Computed values

- SrYAlS₄ in No. 11: r2SCAN hole mass (along b) 0.35 m_e, hole mass (at 20° from the normal to the ab plane) 3.6 m_e, hole mass (at 20° from a) 5.5 m_e
- Pb₃SnBr₈ in No. 166: r2SCAN+rVV10 hole mass (in the ab plane) 2.7 m_e, hole mass (along c) 1.7 m_e
- NaBiMgBr₆ in No. 163: r2SCAN+rVV10 hole mass (in the ab plane) 2.3 m_e, hole mass (along c) 6.0 m_e
- FeAlW₂O₈ in No. 2: r2SCAN+U hole mass (at 14° from the normal to the bc plane) 6.6 m_e, hole mass (at 12° from [11−1]) 20 m_e
- Lu₃AuO₆ in No. 2: r2SCAN hole mass (at 2° from b) 0.83 m_e, hole mass (at 4° from a) 6.2 m_e, hole mass (normal to the ab plane) 9.9 m_e
- lithiophorite (LiMn₃Al₂O₆(OH)₆): r2SCAN+U+rVV10 hole mass (along b) 13 m_e, hole mass (along a) 24 m_e
- MgAl₂Si₆O₁₆ in No. 1: r2SCAN hole mass (at 6° from [110]) 15 m_e, hole mass (at 29° from [1−10]) 19 m_e
- Y₆ZnSi₂S₁₄ in No. 143: r2SCAN hole mass (in the ab plane) 3.7 m_e, hole mass (along c) 6.2 m_e
- Ba2NpSe4 in Pbam: r2SCAN+rVV10 hole mass (along c) 1.5 m_e, hole mass (along a) 1.9 m_e, hole mass (along b) 3.2 m_e
- Cs2KInSb2 in Ibam: r2SCAN+rVV10 hole mass (along a) 0.55 m_e, hole mass (along c) 2.7 m_e, hole mass (along b) 3.7 m_e
- Nd₃S₂Br₅ in No. 62: r2SCAN+rVV10 hole mass (along b) 1.0 m_e, hole mass (along a) 6.2 m_e, hole mass (along c) 6.6 m_e
- SrAcAlS4 in P21/m: r2SCAN+rVV10 hole mass (along b) 0.26 m_e, hole mass (at 4° from a) 3.0 m_e, hole mass (at 4° from the normal to the ab plane) 26 m_e
- TaNbPt2Ga2 in Pm: r2SCAN hole mass (at 14° from the normal to the ab plane) 0.37 m_e, hole mass (at 14° from a) 0.38 m_e, hole mass (along b) 0.39 m_e
- K₂PbZrS₄ in No. 10: r2SCAN+rVV10 hole mass (at 4° from a) 0.24 m_e, hole mass (along b) 0.45 m_e, hole mass (at 4° from the normal to the ab plane) 2.2 m_e
- La₂Cu₂O₂TeSe in No. 99: r2SCAN hole mass (in the ab plane) 0.49 m_e, hole mass (along c) 2.8 m_e
- Ba₂La₂MnW₂O₁₂ in No. 166: r2SCAN+U hole mass (in the ab plane) 2.4 m_e